Formula; Case; Theory; Remark; Result
ML antimony telluride supported on niobium disulfide; -; r2SCAN+rVV10 with HSE06 band edges; this method failed a lab check: a barrier's change between two contacts, against spectra; "electron barrier 0.572 eV; hole barrier 0.162 eV"
ZrVSi on top of aluminum nitride (000-1); -; r2SCAN with HSE06 band edges; this method failed its lab check; "electron barrier 2.63 eV; hole barrier 2.98 eV"
RhSn on top of aluminum phosphide (110); -; r2SCAN with HSE06 band edges; this method failed its lab check; "electron barrier 0.79 eV; hole barrier 1.47 eV"
Si0.6La0.4O1.1N0.47/4H-SiC interface; -; r2SCAN with hybrid band edges; "a learned potential made the glass; this method failed a lab check: barrier for electrons"; electron barrier 1.43 eV
cubic silicon(111) covered by L12 CuAu3(111); -; r2SCAN+rVV10 with HSE06 band edges; this method failed a lab check: a barrier's change between two metals on one substrate; "electron barrier 0.739 eV; hole barrier 0.377 eV"
RhIn on top of silicon(001); -; r2SCAN with HSE06 band edges; this method failed its lab check; "electron barrier 0.69 eV; hole barrier 0.43 eV"
cubic barium oxide (100) covered by monoclinic Pt3Si(110); -; r2SCAN+rVV10 with HSE06 band edges; this method failed a lab check: a barrier's change between two metals on one substrate; "electron barrier 1.49 eV; hole barrier 1.73 eV"
interstitial Cl at the TiSi(010)/Si(110) interface; 1.59×10¹⁴ per cm²; HSE06; "another sort of site lies lower; this method puts another site lower; a lone dopant may differ; an idealized interface; the same calculation in r2SCAN failed its lab check"; "electron barrier 0.55 eV; hole barrier 0.60 eV"
tetragonal AlInP2(112) [zincblende (110)] covered by cubic ZrRu(110); -; r2SCAN+rVV10 with HSE06 band edges; this method failed a lab check: a barrier's change between two metals on one substrate; "electron barrier 0.76 eV; hole barrier 1.43 eV"
lutetium on top of zinc sulfide (110); -; r2SCAN with HSE06 band edges; "this method failed a lab check: a barrier's change between two contacts on one III–V crystal; this method failed a lab check: a barrier's change between two nitrides or other such compounds on Si or Ge"; "electron barrier 0.556 eV; hole barrier 2.80 eV"
ML hafnium diselenide supported on cobalt(0001); -; r2SCAN+rVV10 with HSE06 band edges; this method failed a lab check: a barrier's change between two contacts, against spectra; "electron barrier 0.213 eV; hole barrier 0.923 eV"